{"formula": "AlGa₂P₃", "sg": "Imm2, No. 44", "xc": "PET-MAD-S 1.6 (machine-learned potential)", "unit-cell volume [Å³]": 244.1, "number of formula units Z": 2}
{"formula": "V2InC", "sg": "P63/mmc", "xc": "DFT-r2SCAN", "volume of the unit cell [Å³]": 105.9, "number of atoms in the cell": 8, "volume per atom [Å³]": 13.24}
{"formula": "Cu₂AgCl₄", "sg": "P4̄2m, No. 111", "xc": "DFT-r2SCAN", "unit-cell volume [Å³]": 163.7, "number of atoms in the cell": 7}
{"formula": "AlPd", "sg": "Cmcm, No. 63", "xc": "PET-MAD-S 1.6 (machine-learned potential)", "unit-cell volume (Z = 4) [Å³]": 119.0}
{"formula": "PbSrNa₂I₆", "sg": "R3, No. 146", "xc": "DFT-r2SCAN", "unit cell volume (hexagonal axes) [Å³]": 1262, "number of formula units Z": 3}
{"formula": "SnGaAg", "sg": "I4mm, No. 107", "xc": "MACE-MPA-0 (machine-learned potential)", "cell volume V [Å³]": 129.9, "number of formula units Z": 2, "volume per atom [Å³]": 21.64}
{"formula": "FeLaC", "sg": "P4/nmm, No. 129", "xc": "PET-OMat-S (machine-learned potential)", "cell volume V (6 atoms) [Å³]": 103.3}
{"formula": "Co₂FeTm₃Si₆", "sg": "Immm, No. 71", "xc": "DFT-PBE", "unit cell volume (Z = 4) [Å³]": 737.8, "volume per atom [Å³]": 15.37}
{"formula": "PbOsNbLi", "sg": "F4̄3m, No. 216", "xc": "MS2", "volume of the unit cell (Z = 4) [Å³]": 259.0, "volume per atom [Å³]": 16.19}
{"formula": "CdAs₂", "sg": "Pna2₁, No. 33", "xc": "r2SCAN+rVV10", "cell volume V [Å³]": 324.6, "number of formula units Z": 4, "volume per atom [Å³]": 27.05}
{"formula": "Ga₂Sr₃O₆", "sg": "Cmce, No. 64", "xc": "DFT-r2SCAN", "unit-cell volume (44 atoms) [Å³]": 683.8, "volume per atom [Å³]": 15.54}
{"formula": "stannite ZnCu₂SiS₄", "sg": "I4̄2m, No. 121", "xc": "DFT-r2SCAN", "cell volume V [Å³]": 286.1, "number of atoms in the cell": 16}
{"formula": "AgLuSe₂", "sg": "P4̄2₁m, No. 113", "xc": "r2SCAN+rVV10", "unit cell volume (8 atoms) [Å³]": 185.3, "volume per atom [Å³]": 23.16}
{"formula": "RaBaWO5", "sg": "Pnma", "xc": "DFT-r2SCAN", "conventional cell volume (32 atoms) [Å³]": 505.0}
{"formula": "AgAl2O4", "sg": "P2/m", "xc": "DFT-r2SCAN", "volume of the conventional unit cell [Å³]": 155.8, "number of formula units Z": 2}
{"formula": "Sn3CO8", "sg": "C2", "xc": "DFT-PBEsol", "unit cell volume (Z = 2) [Å³]": 297.1}
{"formula": "ScAuF₄", "sg": "Cmmm, No. 65", "xc": "MACE-MPA-0+D3(BJ) (machine-learned potential)", "volume of the unit cell [Å³]": 208.1, "number of atoms in the cell": 12}
{"formula": "wurtzite SiGe", "sg": "P6₃mc, No. 186", "xc": "PET-OMAD-S (machine-learned potential)", "unit cell volume [Å³]": 84.78, "number of atoms in the cell": 4}
{"formula": "Ir₉NbHf₂", "sg": "P3̄m1, No. 164", "xc": "DFT-r2SCAN", "unit cell volume (12 atoms) [Å³]": 181.7}
{"formula": "AuCd-type PtNb", "xc": "DFT-PBEsol", "volume of the unit cell [Å³]": 63.63, "number of atoms in the cell": 4}
{"formula": "Li₃Na₅", "sg": "Im3̄m, No. 229", "xc": "AM05", "volume of the conventional unit cell [Å³]": 488.7, "number of formula units Z": 2}
{"formula": "Zr2SeS2", "sg": "C2/m", "xc": "DFT-r2SCAN", "volume of the unit cell [Å³]": 430.2, "number of atoms in the cell": 20, "volume per atom [Å³]": 21.51}
{"formula": "CuBr₂·4H₂O", "sg": "P2₁/c, No. 14", "xc": "r2SCAN+rVV10", "volume of the unit cell [Å³]": 332.4, "number of formula units Z": 2, "volume per atom [Å³]": 11.08}
{"formula": "VTa₃", "sg": "P2/m, No. 10", "xc": "DFT-PBEsol", "volume of the conventional unit cell [Å³]": 66.48, "number of formula units Z": 1, "volume per atom [Å³]": 16.62}